Calculated properties

According to DFT (PBE), YScNb2O8 in P2 has a unit cell volume (12 atoms) of 149.0 Å³.

According to r²SCAN+rVV10, hexagonal K2Ba3Sb3 in P6_3/mcm has a conventional cell volume of 666.6 Å³ and a number of atoms in the cell of 16.

At the BLYP level, t-hafnia shows a unit-cell volume (6 atoms) of 69.94 Å³ and a volume per atom of 11.66 Å³.

At the DFT (PBEsol) level, monoclinic Cd6SSe2Te3 in C2/m shows a unit cell volume of 582.8 Å³ and a number of atoms in the cell of 24.

According to PBE+D3(BJ), trigonal TlGaSeTe in P3m1 has a unit cell volume of 239.9 Å³, a number of formula units Z of 2 and a volume per atom of 29.99 Å³.

At the DFT (PBE) level, tetragonal Al2AsP in P-4m2 shows a cell volume of 90.05 Å³, a number of atoms in the cell of 4 and a volume per atom of 22.51 Å³.

At the r²SCAN0 level, monoclinic Ca2AlTaO6 in P2_1/c shows a conventional cell volume (Z = 2) of 218.2 Å³ and a volume per atom of 10.91 Å³.

According to r²SCAN+rVV10, orthorhombic Ba2AuPaTe5 in Cmc2_1 has a volume of the conventional unit cell (36 atoms) of 1246 Å³.

At the DFT (PBEsol) level, orthorhombic BaAg2TiSe4 in I222 shows a unit cell volume (Z = 2) of 415.4 Å³.

At the r²SCAN+rVV10 level, monoclinic CuFeCl6 in P2/c shows a cell volume (Z = 2) of 367.4 Å³ and a volume per atom of 22.96 Å³.

According to MACE-MPA-0+D3(BJ) (machine-learned potential), monoclinic Li2TaNbO6 in C2 has a unit cell volume (20 atoms) of 239.1 Å³.

At the r2SCAN meta-GGA level, tetragonal Cs5AgCl4 in I4/mmm shows a cell volume V of 897.1 Å³ and a number of atoms in the cell of 20.

According to r2SCAN meta-GGA, monoclinic Co3Zn2Ge in C2/m has a cell volume V of 139.4 Å³ and a number of formula units Z of 2.

At the Stillinger-Weber (force field) level, tetragonal Cd3Zn2Te5 in I-4m2 shows a cell volume (20 atoms) of 632.3 Å³.

At the PBE+U level, monoclinic TbFe3B4O12 in C2 shows a volume of the conventional unit cell of 410.4 Å³ and a number of formula units Z of 2.

At the r²SCAN+rVV10 level, triclinic C2H18N8O8P2 in P-1 shows a unit cell volume (Z = 1) of 320.7 Å³.

According to r²SCAN+rVV10, orthorhombic SrCu2SnSe4 (copper strontium tin selenide) in Ama2 has a unit cell volume of 786.6 Å³ and a number of atoms in the cell of 32.

At the DFT (PBE) level, orthorhombic SnWO5 in Amm2 shows a conventional cell volume (Z = 2) of 203.0 Å³.

At the r²SCAN+U level, monoclinic Fe4NbO8 in Cc shows a unit cell volume (52 atoms) of 591.2 Å³ and a volume per atom of 11.37 Å³.

According to r²SCAN+rVV10, monoclinic PbSnO3 (lead metastannate) in C2/m has a volume of the unit cell of 304.1 Å³ and a number of atoms in the cell of 20.

According to r2SCAN meta-GGA, tetragonal TaNb2Mo5 in I4/mmm has a cell volume of 262.4 Å³ and a number of atoms in the cell of 16.

According to r²SCAN0, monoclinic Y3AlSi5ON10 in P2 has a volume of the conventional unit cell (Z = 2) of 475.2 Å³.

At the DFT (PBEsol) level, rhombohedral Cs2AuI in R-3m shows a unit cell volume (hexagonal axes, 12 atoms) of 601.7 Å³.

According to r2SCAN meta-GGA, TiWRu3Ni3 in P-4m2 has a unit-cell volume of 102.8 Å³ and a number of formula units Z of 1.